With r2SCAN+rVV10 with HSE06 band edges, we obtain for Sb vacancy in Sb4(P2Se6)3 (space group P21/c) (site 4e at 0.39 0.21 0.64) (remark: further charges may be stable) a number of unpaired electrons in the +2 charge state of 1, a number of unpaired electrons in the +1 charge state of 0.00, a number of unpaired electrons in the -1 charge state of 0.00 and a number of unpaired electrons in the -3 charge state of 0.00.
Calculations on ordered HgTe0.25Se0.25S0.5 (space group I-42m, #121) with r2SCAN+SOC (remark: The undoped crystal's own electrons and holes change the coefficient by 10 μV/K or more up to 10¹⁹ per cm³ at 300 K, up to 10²⁰ at 600 K and up to 10²⁰ at 900 K, and the second set's often at heavier doping and lower temperature too. Those values, of which some even have their sign reversed, hang on the gap, and on giving electrons and holes the same relaxation time. r2SCAN usually makes a gap too narrow) yield a ratio of electrical conductivity to relaxation time at room temperature without doping of 0.76 ×10¹⁸ per Ω m s, a ratio of electrical conductivity to relaxation time at 600 K without doping of 2.1 ×10¹⁸ per Ω m s and a ratio of electrical conductivity to relaxation time at 900 K without doping of 3.9 ×10¹⁸ per Ω m s.
With r2SCAN, we obtain for Fe substituting for Mn in YMn4Al8 (space group I4/mmm) (25% Fe) a DOS within ~0.4 eV of E_F of 0.432 states/eV per atom, a spin polarization ratio near the Fermi energy of -31.45 %, a total magnetic moment per cell of 9.512 μ_B and a max. atomic spin moment m_s of 3.007 μ_B.
Calculations on TiCrGe (space group Pnma) with r2SCAN+SOC yield a m_orb(Ti) for M ∥ b of -0.005 μ_B and a Ti orbital moment for magnetization along the c axis of -0.010 μ_B.